[RPBE] N4TiZr3 [#166], (01-18)-oriented surface (remark: on (01−18), with the saddle 0.15 eV below the gas): Ea(H2O(g) dissociative adsorption, RPBE) = 0.00 eV